Simulation summary

According to G₀W₀@r2SCAN, B3NO11Si4 (P-6, hexagonal) has a calculated direct bandgap E_g,dir (G0W0 with SOC) of 7.37 eV and a calculated E_g,dir − E_g (G0W0+SOC) of 0.00 eV.